Computed values

r2SCAN+rVV10 gives BeGaAsTe (No. 156) a cell volume V (4 atoms) of 90.04 Å³ and a volume per atom of 22.51 Å³.
r2SCAN+D3(BJ) gives MoTaS4 (No. 187) a cell volume V (Z = 1) of 112.0 Å³.
PET-OMat-S (machine-learned potential) predicts that SrAg2SiS4 (No. 23) has a cell volume V (Z = 2) of 359.3 Å³.
PET-OMAD-S (machine-learned potential) predicts that CsCaBr3 (No. 194) has a cell volume V of 361.7 Å³ and a number of atoms in the cell of 10.